We ran r2SCAN+rVV10 shifted to the HSE06 gap on Sn2Se3S in #2 and found that its theoretical offset of the absorption onset above the band gap is 0.66 eV, its direct absorption onset at α = 10 μm⁻¹ is 2.84 eV, its α at 589 nm (direct transitions only) is 2.1 per μm and its limiting efficiency of a 0.5-micrometre-thick solar cell based on the direct absorption spectrum is 17.4 %. We ran r2SCAN shifted to the HSE06 gap on LiCm2RuO6 in #14 and found that its theoretical offset of the absorption onset above the band gap is 0.12 eV, its direct absorption onset at α = 10 μm⁻¹ is 2.58 eV, its α at 589 nm (direct transitions only) is 0.00 per μm and its limiting efficiency of a 0.5-micrometre-thick solar cell based on the direct absorption spectrum is 13.4 %. When CeU2O7 in C2/m is calculated with r2SCAN+U shifted to the HSE06 gap, the theoretical offset of the absorption onset above the band gap is 0.26 eV, the direct absorption onset at α = 10 μm⁻¹ is 2.14 eV, the α at 589 nm (direct transitions only) is 5.4 per μm and the limiting efficiency of a 0.5-micrometre-thick solar cell based on the direct absorption spectrum is 18.3 %. When Ba4N2ClF in #166 is calculated with r2SCAN+rVV10 shifted to the HSE06 gap, the theoretical offset of the absorption onset above the band gap is 0.27 eV, the direct absorption onset at α = 10 μm⁻¹ is 3.05 eV, the α at 589 nm (direct transitions only) is 0.64 per μm and the limiting efficiency of a 0.5-micrometre-thick solar cell based on the direct absorption spectrum is 18.8 %. We ran r2SCAN shifted to the HSE06 gap on SrAg2SiSe2S2 in #5 and found that its theoretical offset of the absorption onset above the band gap is 1.36 eV, its direct absorption onset at α = 10 μm⁻¹ is 3.37 eV, its α at 589 nm (direct transitions only) is 0.12 per μm and its limiting efficiency of a 0.5-micrometre-thick solar cell based on the direct absorption spectrum is 5.8 %. We ran r2SCAN shifted to the HSE06 gap on CaFeB14 in #74 and found that its theoretical offset of the absorption onset above the band gap is 0.30 eV, its direct absorption onset at α = 10 μm⁻¹ is 1.94 eV, its α at 589 nm (direct transitions only) is 23 per μm and its limiting efficiency of a 0.5-micrometre-thick solar cell based on the direct absorption spectrum is 22.5 %. When GdDyCu2O2S2 in #99 is calculated with r2SCAN shifted to the HSE06 gap (remark: 4f levels left out), the theoretical offset of the absorption onset above the band gap is 0.05 eV, the direct absorption onset at α = 10 μm⁻¹ is 3.44 eV, the α at 589 nm (direct transitions only) is 0.00 per μm and the limiting efficiency of a 0.5-micrometre-thick solar cell based on the direct absorption spectrum is 7.1 %. When CrV16O41 in #25 is calculated with r2SCAN+U+rVV10 shifted to the HSE06 gap, the theoretical offset of the absorption onset above the band gap is 0.13 eV, the direct absorption onset at α = 10 μm⁻¹ is 0.78 eV, the α at 589 nm (direct transitions only) is 5.8 per μm and the limiting efficiency of a 0.5-micrometre-thick solar cell based on the direct absorption spectrum is 11.8 %. We ran r2SCAN shifted to the HSE06 gap on CeAg2UO2Te2 in #99 and found that its theoretical offset of the absorption onset above the band gap is 0.08 eV, its direct absorption onset at α = 10 μm⁻¹ is 1.03 eV, its α at 589 nm (direct transitions only) is 13 per μm and its limiting efficiency of a 0.5-micrometre-thick solar cell based on the direct absorption spectrum is 27.5 %. When C11H11N5O5 in #2 is calculated with r2SCAN+rVV10 shifted to the HSE06 gap, the theoretical offset of the absorption onset above the band gap is 0.14 eV, the direct absorption onset at α = 10 μm⁻¹ is 3.84 eV, the α at 589 nm (direct transitions only) is 0.00 per μm and the limiting efficiency of a 0.5-micrometre-thick solar cell based on the direct absorption spectrum is 8.2 %. When CaIrCl6 in #12 is calculated with r2SCAN+rVV10 shifted to the HSE06 gap, the theoretical offset of the absorption onset above the band gap is 0.05 eV, the direct absorption onset at α = 10 μm⁻¹ is 1.65 eV, the α at 589 nm (direct transitions only) is 2.6 per μm and the limiting efficiency of a 0.5-micrometre-thick solar cell based on the direct absorption spectrum is 28.3 %. We ran r2SCAN+U shifted to the HSE06 gap on NiCr3O6 in R3 and found that its theoretical offset of the absorption onset above the band gap is 0.09 eV, its direct absorption onset at α = 10 μm⁻¹ is 1.63 eV, its α at 589 nm (direct transitions only) is 23 per μm and its limiting efficiency of a 0.5-micrometre-thick solar cell based on the direct absorption spectrum is 28.2 %.